Simulation summary

When Fe7Zn (space group I4/mmm) is calculated with r2SCAN + SOC, the κ (magnetic hardness) is 0.18 and the spin magnetisation is 2.24 T.